Computed values

| crystal | space group | system | theory | remark | Seebeck coefficient at 600 K (doping 1e+18 per cm³) [μV/K] | Seebeck coefficient at 600 K (doping 1e+19 per cm³) [μV/K] | Seebeck coefficient at 600 K (doping 1e+20 per cm³) [μV/K] | Seebeck coefficient at 600 K (doping 1e+21 per cm³) [μV/K] |
|---|---|---|---|---|---|---|---|---|
| C2H3CuN4S | P21/c | holes | r2SCAN+SOC | The holes are so heavy that they may hop rather than move in bands, which the calculation assumes | 849 | 650 | 452 | 253 |